DFT results

At the r2SCAN+rVV10 level, Rb6H2I3Br [C2/m] shows a volume of the unit cell of 958.8 Å³, a number of atoms in the cell of 24 and a volume per atom of 39.95 Å³.

According to PET-OMAD-S (machine-learned potential), TiAu2Ga [Fm-3m] has a volume of the unit cell of 259.6 Å³ and a number of atoms in the cell of 16.

According to r2SCANh, tetragonal Tl4CdI6 [P4/mnc] has a volume of the unit cell of 850.3 Å³, a number of formula units Z of 2 and a volume per atom of 38.65 Å³.

At the DFT (PBE) level, TiGe3O8 [Immm] shows a volume of the unit cell (24 atoms) of 240.3 Å³.

According to DFT (r2SCAN), rhombohedral Ti3VC3N [R3m] has a volume of the unit cell (hexagonal axes) of 231.3 Å³, a number of atoms in the cell of 24 and a volume per atom of 9.639 Å³.

According to rVV10, rhombohedral As2Sb2S3Te3 [R-3m] has a volume of the unit cell (hexagonal axes, 30 atoms) of 806.4 Å³ and a volume per atom of 26.88 Å³.

According to r2SCAN+U, cubic CdMn3O4 [P-43m] has a volume of the unit cell of 112.0 Å³ and a number of atoms in the cell of 8.

According to PET-MAD-S 1.6 (machine-learned potential), rhombohedral PbC [R-3m] has a volume of the unit cell (hexagonal axes) of 258.6 Å³ and a number of atoms in the cell of 12.

At the DFT (r2SCAN) level, CaYHfB6 [P6mm] shows a volume of the unit cell of 102.1 Å³, a number of atoms in the cell of 9 and a volume per atom of 11.35 Å³.

At the DFT (PBEsol) level, rhombohedral CuNbO3 [R-3] shows a volume of the unit cell (hexagonal axes) of 333.9 Å³, a number of atoms in the cell of 30 and a volume per atom of 11.13 Å³.

According to DFT (r2SCAN), trigonal Pt3Ga2Si4 [P-3m1] has a volume of the unit cell (Z = 1) of 147.1 Å³ and a volume per atom of 16.34 Å³.

According to r2SCAN+rVV10, monoclinic TlK2InCl4 [P2/m] has a volume of the unit cell of 249.4 Å³ and a number of formula units Z of 1.

According to revPBE, cubic silicon pyrophosphate [Pa-3] has a volume of the unit cell (40 atoms) of 471.6 Å³ and a volume per atom of 11.79 Å³.

At the DFT (r2SCAN) level, orthorhombic ordered W0.5Mo0.5O2 [Cmmm] shows a volume of the unit cell (12 atoms) of 131.6 Å³.

According to r2SCAN+rVV10, cubic Rb2LiScF6 [Fm-3m] has a volume of the unit cell of 560.8 Å³, a number of atoms in the cell of 40 and a volume per atom of 14.02 Å³.

According to PBE+D3, hexagonal BaSn5 [P6/mmm] has a volume of the unit cell of 175.6 Å³ and a number of atoms in the cell of 6.